Simulation summary

[r2SCAN+rVV10] Ge3Si (Pm), point defect V_Si (q = 0) (site 3 of 4), Si-rich limit, 64-atom supercell (remark: doubtful): E_f = 2.58 eV
[r2SCAN] Al3Cu2 (P-3m1), point defect V_Al (q = 0), 2d site at (1/3, 2/3, 0.65), Al-rich limit (remark: ends as Cu on Al's site beside a vacancy of Cu): E_f = 0.48 eV
[r2SCAN] NiTmC2 (Amm2), point defect V_Ni (q = 0), in the nickel-rich limit: E_f = 1.92 eV
[PBEsol] Cu4BaAs2 (R-3m), point defect V_Cu (q = 0) (13-fold site), 28-site supercell, all Δμ = 0 relative to the elemental phases: E_f = 0.24 eV
[r2SCAN] V2TiZrSi8 (P1), point defect Vac_Si (q = 0) (next to 6 Si, 2 Ti, 2 V and 2 Zr), 36-site supercell, all Δμ = 0 relative to the elemental phases: E_f = 0.13 eV
[PBEsol] Bi2O2ClBr, point defect Br_Cl (q = 0) in a sheet, in-plane strain εxx = εyy = -2%, 24 atoms per cell, elemental reference states: E_f = 0.24 eV
[r2SCAN+U] Ni2GeO4 (Fd-3m), neutral Ni vacancy, Ni-rich: E_f = 5.00 eV
[r2SCAN] SnVRh2 (I4/mmm), point defect Vac_V (q = 0), in the vanadium-rich limit: E_f = 1.41 eV
[HSE06] VCr5 (Cmmm), neutral Cr vacancy (next to 4 Cr and 4 V), 24-atom cell, V-rich (remark: doubtful: it includes the strain energy of another functional's geometry): E_f = 3.54 eV
[r2SCAN] CrVO4-type InPO4 (Cmcm), neutral O vacancy, site 8f at 0 0.25 0.06, O-rich: E_f = 4.26 eV
[HSE06] SnPb2Se2Te (P3m1), point defect V_Se (q = 0) (next to 3 Pb and 3 Sn), 24-site supercell, all Δμ = 0 relative to the elemental phases: E_f = 2.29 eV
[HSE06] AgCa5 (C2/m), point defect V_Ca (q = 0) (10-fold site), Ag-rich limit, 36-atom supercell (remark: doubtful: it includes the strain energy of another functional's geometry): E_f = 0.87 eV
[r2SCAN] Rh4FeCoS8 (F-43m), point defect V_Co (q = 0), in the cobalt-rich limit: E_f = 1.24 eV
[r2SCAN] Ni16Mn6P7 (Fm-3m), point defect V_Ni (q = 0), at (0.12, 0.12, 0.12), Wyckoff 32f, μ_Ni at the Ni-rich limit: E_f = 0.83 eV
[PBEsol] In3PAsSb (Pm), point defect V_As (q = 0) (site 2 of 2), 24-site supercell, all Δμ = 0 relative to the elemental phases: E_f = 2.03 eV
[r2SCAN+U] Ni2BiBP2O10 (P2_1/m), point defect V_Ni (q = 0), in the nickel-rich limit: E_f = 5.62 eV